Within r²SCAN+rVV10, CdInSbS in R3m (at 300 K) is found to have a median mean free path of heat-carrying phonons of 130 nm, a median phonon group velocity (heat-carrying modes) of 1.8 km/s and a median lifetime of heat-carrying phonons of 61 ps.
Within r²SCAN+rVV10, Be1 Te2 Zn1 in Cm (at a temperature of 600 K) is found to have a median mean free path of heat-carrying phonons of 77 nm, a median phonon group velocity (heat-carrying modes) of 2.1 km/s and a median lifetime of heat-carrying phonons of 31 ps.